{"compound": "Na2Sr3(O2)4", "space_group": "C2/c", "method": "DD-r²SCANH with spin-orbit coupling", "excess of the least direct gap over the band gap by DD-r2SCANH [eV]": 0.00}
{"compound": "Rb3Ba2UTe6", "space_group": "C2/m", "method": "HSE06 hybrid DFT", "calculated least direct gap [eV]": 1.42}
{"compound": "Ba3ScGa2O8", "space_group": "C2/m", "method": "HSE06 hybrid DFT", "calculated band gap [eV]": 2.28}
{"compound": "Tl4MnSnF12", "space_group": "R-3m", "system": "+1% biaxial strain in the (0001) plane, other dimensions held", "method": "r2SCAN meta-GGA", "hole mass (harmonic mean over directions) [m_e]": 2.221, "largest spin moment on one atom [μB]": 2.770, "energy relative to the unstrained cell [meV/atom]": -0.154, "mean in-plane stress, positive in tension [GPa]": 0.490}
{"compound": "Pd4S", "space_group": "P-421c", "system": "(001) surface, ending in half a plane of S over 2 Pd", "method": "r2SCAN meta-GGA", "surface energy [J/m2]": 1.27}
{"compound": "Ba3Nb4O12", "space_group": "Im-3m", "method": "r2SCAN meta-GGA", "shear modulus [GPa]": 114, "Young's modulus [GPa]": 286}
{"compound": "Sr2CaMoO6", "space_group": "Pmmn", "system": "CB electrons", "method": "r²SCAN with spin–orbit coupling", "Seebeck coefficient at 600 K (doping 1e+18 per cm³) [μV/K]": -722, "Seebeck coefficient at 600 K (doping 1e+19 per cm³) [μV/K]": -523, "Seebeck coefficient at 600 K (doping 1e+20 per cm³) [μV/K]": -328, "Seebeck coefficient at 600 K (doping 1e+21 per cm³) [μV/K]": -152}
{"compound": "Hf3Rh4In", "space_group": "R-3m", "method": "r2SCAN meta-GGA", "formation energy [eV/atom]": -0.88}
{"compound": "C8H10F3N3O3", "space_group": "P-1", "method": "r²SCAN with spin–orbit coupling", "valence spin splitting [meV]": 0.00, "valence spin splitting coefficient α [eV Å]": 0.00, "conduction spin splitting [meV]": 0.00, "conduction spin splitting coefficient α [eV Å]": 0.00}
{"compound": "pseudobrookite-type magnesium dititanate", "system": "Ti on the Mg site", "method": "HSE06 hybrid DFT", "remark": "further charges may be stable", "transition level above valence band (+2/+1) [eV]": 3.69, "transition level below conduction band (+2/+1) [eV]": 0.79}
{"compound": "Pd8SnAs2", "space_group": "P-1", "method": "r2SCAN meta-GGA", "states at Fermi level with spin-orbit coupling [per eV per atom]": 0.35}
{"compound": "Y3CuO6", "space_group": "P-1", "system": "Cu on Y's site, site 2i at 0.39 0.47 0.73", "method": "r²SCAN with HSE06 band edges", "remark": "further charges may be stable", "transition level above valence band (0/-1) [eV]": 2.07, "transition level below conduction band (0/-1) [eV]": 0.19}